compound, symmetry, method, result
Pd2Cd3, P2/m, r2SCAN+rVV10, volume of the unit cell (10 atoms) 174.1 Å³
Ta4ZrHf3N4, I4mm, BEEF-vdW, volume of the unit cell 344.8 Å³; number of atoms in the cell 24